Calculated properties

Ca2RhPt3 (R-3m, #166) by PBEsol → wavenumber of the lowest-lying optical phonon at the Brillouin zone centre (negative if imaginary) 78.06 1/cm
RhPdCu (P4/nmm, #129) by r2SCAN → B0 201 GPa
PdCdAs (I4/mmm, #139) by isotropic Eliashberg theory in r²SCAN → superconducting critical temperature Tc from the isotropic Eliashberg equations 0.0 K
W3MoSe8 (P-6m2, #187), biaxially strained by -2.4% in the (0001) plane by r²SCAN+rVV10 → wavenumber of the lowest-lying optical phonon at the Brillouin zone centre (negative if imaginary) 15.53 1/cm
TiSn3S4Se4 (Pm, #6), uniaxial strain ∥ [010]: +3% by optB88-vdW → calculated band-gap energy 0.0 eV
NaLa2PaS6 (R3, #146) by r²SCAN+rVV10 → shortest Pa–S distance 2.64 Å, shortest Na–S distance 2.79 Å, shortest La–S distance 2.84 Å
Sr4PdCu3 (Pmm2, #25) by r2SCAN → formation energy -0.2 eV atom⁻¹
Sn5Te6 (C2/m, #12), point defect P_Te (site 1 of 3), substituted fraction x = 1/18 by PET-MAD-S 1.6 (machine-learned potential) (remark: doubtful: it includes the strain energy of another functional's geometry) → substitution energy E_sub 1.0 eV
Fr2NbAt6 (I4/mmm, #139) by r²SCAN+rVV10 → calculated band-gap energy 0.2 eV
Cu6AuSi2 (C2/m, #12) by r2SCAN → unscreened Drude plasma frequency ħω_p 5.94 eV, smallest principal value of unscreened ħω_p 5.19 eV, position of the lowest plasmon resonance 15.54 eV, localised surface plasmon Q factor (−ε1/ε2) for 633 nm light 0.18, opaque-surface solar absorptance α_sol 35 %, daylight transmittance of a 10 nm film 26 %
La8Ge3AsTe4 (R-3m, #166), point defect Se_Te (site 2 of 2), substituted fraction x = 1/8 by LDA (remark: doubtful: it includes the strain energy of another functional's geometry) → substitution energy E_sub -0.6 eV
CdZn3Te4 (P-4m2, #115) by HSE12+SOC (remark: without LO-TO splitting) → highest Γ-point phonon frequency 194 1/cm
Mg2ZnS3 (Cc, #9) by r²SCAN+rVV10 → formation energy -1.4 eV atom⁻¹
NaReH2Cl8 (P-1, #2) by r²SCAN+rVV10 → average partial charge on sodium by Bader partitioning 0.88 e, average partial charge on rhenium by Bader partitioning 2.00 e, average partial charge on hydrogen by Bader partitioning 0.36 e, average partial charge on chlorine by Bader partitioning -0.45 e
PbMgF6 (R-3, #148) by r2SCAN → high-frequency dielectric constant 2.30, lattice contribution to the static dielectric constant 3.58, refractive index (RI) 1.52, birefringence δ 0.008, below-bandgap Fresnel reflectance 0.042, electronic polarisability 7.93 Å³ per formula unit
BaGa2B2O7 (Cmcm, #63), (1 1 0)-oriented surface, top layer O, then GaO2 by r2SCAN → surface energy σ 0.9 J/m2
TaW3 (P2/m, #10) by r2SCAN → B0 292 GPa
Sc3TiRu4 (R-3m, #166) by r2SCAN → abs. cross section per particle volume (small sphere in water, 400–700 nm) 11 μm²/μm³, abs. cross section per particle volume (small sphere in water, 700–1350 nm) 9.1 μm²/μm³
LiPdAu2O4 (C2/m) by r2SCAN → wavelength of the dip in reflectivity 420 nm, R_min at the reflectivity dip 30 %
MgMn2Pd3 (P2/m) by r2SCAN → magnetic moment per atom 0.0 μB/atom
MgCrO3 (Pnma) by r²SCAN with spin–orbit coupling → Cr orbital moment for magnetization along the a axis -0.034 μ_B
SrAu2O4 (I4_1/a, #88), point defect Au_Sr by r²SCAN with HSE06 band edges → charge-state transition level (-/0) referenced to the VBM 2.00 eV, charge-state transition level (-/0) under the CBM 1.25 eV
Th2B2C3 (Pnnm) by r2SCAN → DOS(EF) 0.18 per eV per atom
La3Co3Sn (P6_3/m, #176), Mössbauer signal from 119Sn nuclei by r2SCAN → Sn isomer shift δ (vs. CaSnO3 or SnO2) 2.05 mm/s, Sn quadrupole splitting -1.57 mm/s, Sn-site Vzz 18.9 ×10²¹ V/m², asymmetry parameter of the electric field gradient at Sn 0.04